AlOsO₄ (P1̄)
functional: a test of r2SCAN's magnetic order (no splitting calculated)
remark: not an altermagnet
HSE06 mean altermagnetic band splitting: 0.000 eV

Ni₂O(SO₄) (I4₁/amd)
functional: HSE06 hybrid DFT
HSE06 mean altermagnetic band splitting: 0.120 eV

CuMnWO₅F (Pna2₁)
functional: a test of r2SCAN+U's magnetic order (no splitting calculated)
remark: not an altermagnet
HSE06 mean altermagnetic band splitting: 0.000 eV

Cr2WO4Cl4 (I41/amd)
functional: HSE06 hybrid DFT
HSE06 mean altermagnetic band splitting: 0.045 eV